Calculated properties

| Crystal | Symmetry | Theory | Result |
|---|---|---|---|
| scandium zirconium nitride Sc3ZrN3 | I-43m, cubic | r2SCAN meta-GGA | unit cell volume 747.0 Å³; number of atoms in the cell 56 |
| chromium niobium oxide CrNbO4 | P2/c, monoclinic | r2SCAN+U | conventional cell volume (12 atoms) 128.2 Å³ |
| BaAl2O4 | P6322 | HSE06 hybrid DFT | unit cell volume (14 atoms) 208.7 Å³; volume per atom 14.91 Å³ |
| barium copper sulfide BaCu2S2 | Fddd, orthorhombic | r2SCAN meta-GGA | cell volume V 800.8 Å³; number of atoms in the cell 40 |
| PdGeSe4 | P2/m, monoclinic | r2SCAN+D3(BJ) | cell volume V 134.3 Å³; number of formula units Z 1 |
| lanthanum iron germanide LaFe2Ge2 | I4/mmm, tetragonal | HSE12 | conventional cell volume (Z = 2) 169.9 Å³ |
| half-Heusler SnPtTi | - | DFT-LDA | volume of the unit cell 229.2 Å³; number of formula units Z 4; volume per atom 19.10 Å³ |
| Cu-Pt-Al compound Cu3PtAl12 | Im-3m, cubic | PET-OMat-S (machine-learned potential) | unit cell volume (Z = 2) 480.9 Å³ |
| sodium molybdenum sulfide NaMo6S8 | P-3, trigonal | r2SCAN meta-GGA | cell volume V (15 atoms) 251.7 Å³ |
| Ba-Pd-Ag compound BaPdAg2 | R-3m, rhombohedral | PET-MAD-S 1.6 (machine-learned potential) | volume of the unit cell (hexagonal axes, Z = 3) 308.4 Å³ |
| Li2TaNbO6 | R-3 | r2SCAN+rVV10 | unit cell volume (hexagonal axes, 30 atoms) 314.8 Å³ |
| indium gallium oxide In3GaO6 | R3, rhombohedral | DFT (PBE) | unit cell volume (hexagonal axes) 371.1 Å³; number of formula units Z 3 |
| TiHfZrNbO8 | Pmmm | MACE-MPA-0 (machine-learned potential) | unit cell volume (12 atoms) 147.6 Å³; volume per atom 12.30 Å³ |
| calcium palladium oxide Ca2PdO4 | Cmmm, orthorhombic | DFT-LDA | conventional cell volume (14 atoms) 190.4 Å³ |
| Al3Cu2PdZr2Sc | Amm2, orthorhombic | PET-OMAD-S (machine-learned potential) | unit cell volume (18 atoms) 299.2 Å³ |
| B20 CoSi | P213 | r2SCAN+D3 | unit cell volume 82.96 Å³; number of formula units Z 4; volume per atom 10.37 Å³ |
| CNSeCl | Pnma | PBE+D3 | unit cell volume 358.2 Å³; number of formula units Z 4 |
| SnGeS2 | P21/m, monoclinic | r2SCAN+rVV10 | volume of the unit cell 215.8 Å³; number of formula units Z 2 |
| La4SbAs2Te | P2/m, monoclinic | r2SCAN+rVV10 | volume of the conventional unit cell (8 atoms) 253.8 Å³; volume per atom 31.72 Å³ |
| Ba23PbMo8O48 | P-1 | r2SCANh | cell volume V 1334 Å³; number of atoms in the cell 80; volume per atom 16.67 Å³ |
| Ti2TaSiC4 | P3m1, trigonal | DFT (PBEsol) | volume of the conventional unit cell 100.0 Å³; number of formula units Z 1 |
| magnesium rhodium germanide Mg2Rh2Ge | C2/m, monoclinic | HSE12s | unit-cell volume (Z = 2) 166.2 Å³ |
| Au-Pd-Al compound Au2PdAl | Fmmm, orthorhombic | r2SCAN meta-GGA | unit cell volume 513.0 Å³; number of atoms in the cell 32 |
| CsYSn2S6 | Cmcm | DFT (PBE) | unit-cell volume (40 atoms) 1321 Å³ |